{"formula": "Li2GeTeO6", "sg": "R3, No. 146", "xc": "DFT-r2SCAN", "unit cell volume (hexagonal axes) [Å³]": 311.4, "number of atoms in the cell": 30}
{"formula": "Sn2Si5C", "sg": "Pm, No. 6", "xc": "PET-OMat-S (machine-learned potential)", "unit cell volume (8 atoms) [Å³]": 167.0}
{"formula": "C2H8Cl2N4O2Zn", "sg": "P-1, No. 2", "xc": "HSE06+D3", "unit cell volume (Z = 2) [Å³]": 431.6}
{"formula": "BaLaFe2O5", "sg": "P4/mmm, No. 123", "xc": "SevenNet-0 (machine-learned potential)", "unit cell volume (9 atoms) [Å³]": 127.8, "volume per atom [Å³]": 14.20}
{"formula": "LuV2O6", "sg": "P-1, No. 2", "xc": "r2SCAN+U", "unit cell volume [Å³]": 210.4, "number of atoms in the cell": 18}
{"formula": "ScCuSn", "sg": "F-43m", "xc": "DFT-r2SCAN", "unit cell volume (12 atoms) [Å³]": 237.8}
{"formula": "ScRu2Sb", "sg": "Fm-3m", "xc": "DFT-r2SCAN", "unit cell volume [Å³]": 255.5, "number of atoms in the cell": 16}
{"formula": "SrMg4O5", "sg": "C2/m", "xc": "DFT-r2SCAN", "unit cell volume [Å³]": 224.9, "number of atoms in the cell": 20, "volume per atom [Å³]": 11.24}